Computed values

Formula  Symmetry  System  Method  Result  expt.
TiNiSi-type CoMnSi  -  transition: Curie  PBE force theorem  θCW (magnetic force theorem) 592 K; force-theorem magnon bandwidth 541 meV; force-theorem spin wave stiffness coefficient 256 meV Å²  -
inverse Heusler Fe2CoSi  F-43m  transition: Curie  r²SCAN linear response, Monte Carlo  Curie temperature from linear response 1101 K  -
tetragonal As2LaNiRh  No. 129  -  r2SCAN  magnetic moment 0.00 μB per atom  -
tetragonal GaN2Y  No. 115  (110)-plane biaxial strain: -0.75%  PBEsol  bulk elastic modulus 140 GPa  -
tetragonal RhS2  No. 136  -  PBEsol  min. optical phonon freq. at Γ (imag. as negative) -145.5 cm⁻¹  -
thortveitite-type Mg2As2O7  C2/m  -  r2SCAN  max(⟨me*⟩, ⟨mh*⟩) 2.27 m_e; average effective mass m* of the heavier charge carrier relative to that of the lighter one 5.28  -
orthorhombic CuKMn3S4  No. 67  -  PBE  largest site-resolved magnetic moment 3.36 μB; μ_0M_s 0.00 T; energy by which FM order is favored over the best competing order -468 meV per magnetic atom  -
tetragonal Cl2CsF2In  No. 123  -  r2SCAN  average volume per atom 25.5 Å^3/atom  -
Mn2F5  C2/m  -  r²SCAN+U  energy relative to competing phases 9 meV/atom  -
cubic AuTi2W  No. 225  -  r2SCAN  theoretical density 12.31 g/cm3; energy relative to competing phases 138 meV/atom; cohesive energy 5.36 eV per atom; density of states at the Fermi level 0.97 per eV per atom  -
orthorhombic HgRb2Te2  No. 72  -  r²SCAN, of the electrons alone, at long wavelengths  refractive index 2.220; Δn 0.360  -
triclinic Hf4O13Ta2  No. 2  -  DD-r²SCANH with spin-orbit coupling  Eg^dir − Eg (DD-r2SCANH) 0.03 eV  -
rhombohedral Te2TlY  No. 166  -  r²SCAN+rVV10  formation energy -1.25 eV per atom  -
ScZrN2  P4/mmm  -  r2SCAN  theoretical density 5.83 g/cm3; energy relative to competing phases -7 meV/atom; cohesive energy 6.93 eV per atom; density of states at the Fermi level 0.21 per eV per atom  -
trigonal As2Mg2Zn  No. 156  -  r2SCAN  formation energy -0.60 eV per atom  -
tetragonal Cs2O  No. 137  -  PBE  theoretical density 4.60 g/cm3; energy relative to competing phases 79 meV/atom; cohesive energy 2.42 eV per atom  Cs2O (R-3m): cohesive energy 2.58 eV per atom (heats of formation); Cs2O (hexagonal, R-3m): density 4.65 g/cm³ (298 K)